| crystal | symmetry | method | result |
|---|---|---|---|
| cubic RbCaH3 | Pm-3m | MS-PBEl | unit-cell volume 98.01 Å³; number of atoms in the cell 5 |
| cubic Y4BiSe3 | Pm-3m | r2SCAN+rVV10 | cell volume (Z = 1) 205.5 Å³ |